DFT results

| compound | symmetry | method | remark | result |
|---|---|---|---|---|
| trigonal Li2TeCl6 | P-31m, no. 162 | r²SCAN+rVV10 | - | electron density-of-states effective mass 1.5 m_e; effective density of states in the conduction band at 300 K 4.5e+19 cm⁻³; energy separation between the two lowest conduction bands 0.17 eV; hole mass 1.8 m_e; hole DOS effective mass 1.9 m_e; effective density of states in the valence band at 300 K 6.3e+19 cm⁻³ |
| Sr2Ag3Au | Fmmm | r2SCAN | - | first-neighbor distance r(Ag–Ag) 2.73 angstrom; Ag–Au nearest-neighbor distance 2.76 angstrom; Sr–Au nearest-neighbor distance 3.39 angstrom |
| orthorhombic Ba2SiO4 | - | r2SCAN | - | electric field gradient Vzz at Si 0.93 ×10²¹ V/m²; ηQ(Si) 0.68 |
| Ba3NiO4 | R-3 | r²SCAN+U | - | density ρ 5.99 g/cm3; formation energy ΔEcp relative to the most competing phases 30 meV per atom |
| Sc3Sb2S | P-3m1 | LDA | doubtful: it includes the strain energy of another functional's geometry | formation energy from the elements -1.37 eV atom⁻¹ |
| trigonal RbW3Cl9 | P-3, no. 147 | r²SCAN+U | - | electric field gradient Vzz at Rb 1.01 ×10²¹ V/m²; ηQ(Rb) 0.16; abs(CQ) for Rb 3.27 MHz; highest nuclear quadrupole resonance frequency of rubidium 1.64 MHz; electric field gradient Vzz at W -11.2 ×10²¹ V/m²; ηQ(W) 0.66 |
| orthorhombic HfIrPd | Cmcm, no. 63 | PBEsol | - | Debye temperature from elastic constants 264.3 K |
| Ga2AsP(100) (P-4m2) [zincblende (110)]/ScAl3N4(010) (Cm) [wurtzite (11-20)] heterostructure | - | r²SCAN+rVV10 with HSE06 band edges | - | ΔEv (Ga2AsP relative to ScAl3N4) 1.97 eV; ΔEc (Ga2AsP relative to ScAl3N4) -1.31 eV |
| LaAgSn | Pnma | r2SCAN | - | density of states at the Fermi level with spin-orbit coupling 0.27 per eV per atom |
| InxAl1−xAs (x = 0.625)/InxGa1−xAs (x = 0.6875) (substrate: InP(001)) | - | HSE06 + SOC | - | ΔEc (In0.6875Ga0.3125As relative to In0.625Al0.375As) -0.461 eV; ΔEv (In0.625Al0.375As relative to In0.6875Ga0.3125As) -0.210 eV; calculated bandgap of In0.625Al0.375As 1.149 eV; calculated bandgap of In0.6875Ga0.3125As 0.477 eV |
| YRhPtZn | F-43m | r2SCAN | - | yttrium 4d density of states at the Fermi energy per eV per yttrium atom 0.39; rhodium 4d density of states at the Fermi energy per eV per rhodium atom 0.78; platinum 5d density of states at the Fermi energy per eV per platinum atom 0.27; zinc 3d density of states at the Fermi energy per eV per zinc atom 0.006 |
| trigonal GaB2NP2 | P3m1, no. 156 | PBEsol | - | hole effective mass (harmonic mean over directions) 0.372 m_e; modulus of rigidity (Hill average) 132.5 GPa; VRH Young's modulus 314.3 GPa; C11 368.7 GPa; C12 70.07 GPa |